Calculated properties

Rh(001)/CaWO<sub>4</sub>(112) interface by r2SCAN+rVV10 (remark: this method failed a lab check: a work of adhesion's change between two substrates) → ideal work of separation (W<sub>sep</sub>) 1.01 J/m2, metal–substrate work of adhesion W<sub>a</sub> (not exceeding 2σ_metal) 1.01 J/m2, Young contact angle θ<sub>Y</sub> 132 degrees
face-centered cubic Au(111) on cubic TbNiSb(110) by r2SCAN+rVV10 (remark: this method failed a lab check: work of separation) → separation work 2.22 J/m2
cubic LiZn(100) on layered LiNbO<sub>2</sub>(0001) by r2SCAN+rVV10 (remark: this method failed a lab check: work of separation) → separation work 1.05 J/m2
cubic V<sub>3</sub>Ge(100) on cubic V<sub>3</sub>Si(100) by r2SCAN+rVV10 → separation work 5.76 J/m2, minimum interfacial distance 2.34 Å, V<sub>CPD</sub> -0.693 eV
cubic LaZn(111) on D0a Cu<sub>3</sub>Al(100) by r2SCAN+rVV10 → separation work 2.48 J/m2, minimum interfacial distance 2.42 Å, V<sub>CPD</sub> -1.33 eV
hexagonal InN(11-20) on orthorhombic CaSc<sub>2</sub>O<sub>4</sub>(100) by r2SCAN+rVV10 → separation work 0.76 J/m2, minimum interfacial distance 2.17 Å, dipole-induced potential shift at the interface 1.50 eV
cubic CdS(111)A on InSe(0001) [P-6m2] by r2SCAN+rVV10 → separation work 0.37 J/m2, minimum interfacial distance 3.06 Å, dipole-induced potential shift at the interface 0.38 eV
tetragonal V<sub>3</sub>B<sub>2</sub>(110) on orthorhombic SrCaSi(001) by r2SCAN+rVV10 (remark: this method failed a lab check: work of separation) → separation work 2.42 J/m2
CuAu-I-type MnPt(101) on orthorhombic AlInN<sub>2</sub>(010) [wurtzite (10-10)] by r2SCAN+rVV10 (remark: this method failed a lab check: work of separation) → separation work 2.35 J/m2
Fm-3m Pb(111) on Pn-3m Cu2O(111) by r2SCAN+rVV10 (remark: this method failed a lab check: work of separation) → separation work 1.21 J/m2
tetragonal WO<sub>3</sub>(001) on orthorhombic CdP<sub>2</sub>(100) by r2SCAN+rVV10 → separation work 0.56 J/m2, minimum interfacial distance 2.24 Å, dipole-induced potential shift at the interface 1.57 eV
Sr(111)/B-terminated TiB<sub>2</sub>(0001) interface by r2SCAN+rVV10 → ideal work of separation (W<sub>sep</sub>) 3.33 J/m2, metal–substrate work of adhesion W<sub>a</sub> (not exceeding 2σ_metal) 0.86 J/m2, Young contact angle θ<sub>Y</sub> 0 degrees, interfacial separation 2.22 Å
La(001) on Hf-ended SrHfO3(101) (orthorhombic perovskite structure) by r2SCAN+rVV10 (remark: this method failed a lab check: a work of adhesion's change between two substrates) → ideal work of separation (W<sub>sep</sub>) 1.52 J/m2, metal–substrate work of adhesion W<sub>a</sub> (not exceeding 2σ_metal) 1.52 J/m2, Young contact angle θ<sub>Y</sub> 36 degrees
Ti(0001)/ScN(001) interface by r2SCAN+rVV10 (remark: this method failed its lab check) → ideal work of separation (W<sub>sep</sub>) 2.37 J/m2, metal–substrate work of adhesion W<sub>a</sub> (not exceeding 2σ_metal) 2.37 J/m2, Young contact angle θ<sub>Y</sub> 91 degrees
In(101)/N-terminated Ta<sub>2</sub>N(0001) interface by r2SCAN+rVV10 → ideal work of separation (W<sub>sep</sub>) 1.18 J/m2, metal–substrate work of adhesion W<sub>a</sub> (not exceeding 2σ_metal) 1.03 J/m2, Young contact angle θ<sub>Y</sub> 0 degrees, interfacial separation 2.10 Å
cubic SrS(100) on B1 MgO(100), lattice match 2 by r2SCAN+rVV10 → separation work 0.471 J/m2, minimum interfacial distance 2.68 Å, dipole-induced potential shift at the interface 0.0146 eV
hexagonal InGaO<sub>3</sub>(11-20) on pyrite-type PtAs<sub>2</sub>(100) by r2SCAN+rVV10 → separation work 1.50 J/m2, minimum interfacial distance 1.77 Å, dipole-induced potential shift at the interface -1.06 eV
P2/c Lu2WO6(001) on Pnma YAlO3(100) by r2SCAN+rVV10 → separation work 2.20 J/m2, minimum interfacial distance 1.94 Å, dipole-induced potential shift at the interface 0.562 eV
full-Heusler Co<sub>2</sub>FeGa(110) on tetragonal ZnSiAs<sub>2</sub>(110) by r2SCAN+rVV10 (remark: this method failed a lab check: work of separation) → separation work 2.21 J/m2
hexagonal C(0001) on B1 NdTe(100) by r2SCAN+rVV10 → separation work 0.58 J/m2, minimum interfacial distance 2.69 Å, V<sub>CPD</sub> 1.34 eV
hexagonal BN(0001) on orthorhombic GeSe(100) by r2SCAN+rVV10 → separation work 0.340 J/m2, minimum interfacial distance 3.44 Å, dipole-induced potential shift at the interface -0.272 eV
cubic ZnSe(110) on rhombohedral BaTiO<sub>3</sub>(11-20) by r2SCAN+rVV10 → separation work 1.04 J/m2, minimum interfacial distance 2.01 Å, dipole-induced potential shift at the interface 1.86 eV
cubic NbC(100) on hexagonal MgB<sub>2</sub>(0001), lattice match 2 by r2SCAN+rVV10 → separation work 3.09 J/m2, minimum interfacial distance 1.60 Å, V<sub>CPD</sub> -2.32 eV
hexagonal YCu<sub>5</sub>(0001) on cubic Ni<sub>3</sub>Ge(111) by r2SCAN+rVV10 → separation work 3.57 J/m2, minimum interfacial distance 2.48 Å, V<sub>CPD</sub> -0.93 eV
hexagonal Zr(0001) on orthorhombic LaRh(010) by r2SCAN+rVV10 → separation work 2.52 J/m2, minimum interfacial distance 2.57 Å, V<sub>CPD</sub> 1.59 eV
orthorhombic ScAlN<sub>2</sub>(010) [wurtzite (10-10)] on hexagonal BN(0001) by r2SCAN+rVV10 → separation work 0.710 J/m2, minimum interfacial distance 1.61 Å, dipole-induced potential shift at the interface -0.278 eV
Ta(110)/LaAlO<sub>3</sub>(11−20) interface by r2SCAN+rVV10 (remark: this method failed a lab check: a work of adhesion's change between two substrates) → ideal work of separation (W<sub>sep</sub>) 2.05 J/m2, metal–substrate work of adhesion W<sub>a</sub> (not exceeding 2σ_metal) 2.05 J/m2, Young contact angle θ<sub>Y</sub> 106 degrees
Pm-3m VTc(110) on Fm-3m Au(110) by r2SCAN+rVV10 → separation work 3.84 J/m2, minimum interfacial distance 2.65 Å, V<sub>CPD</sub> -0.0171 eV
cubic KZnF<sub>3</sub>(110) on cubic SrTiO<sub>3</sub>(110), lattice match 2 by r2SCAN+rVV10 → separation work 2.20 J/m2, minimum interfacial distance 1.94 Å, dipole-induced potential shift at the interface 0.384 eV
face-centered cubic Au(110) on rhombohedral CaGa<sub>2</sub>As<sub>2</sub>(11-20) by r2SCAN+rVV10 (remark: this method failed a lab check: work of separation) → separation work 1.66 J/m2
P4/mmm TiAl(110) on I4/mmm SnF4(001) by r2SCAN+rVV10 (remark: this method failed a lab check: work of separation) → separation work 3.52 J/m2
orthorhombic LaRh(010) on CsCl-type HoRh(110) by r2SCAN+rVV10 → separation work 1.86 J/m2, minimum interfacial distance 2.86 Å, V<sub>CPD</sub> -0.897 eV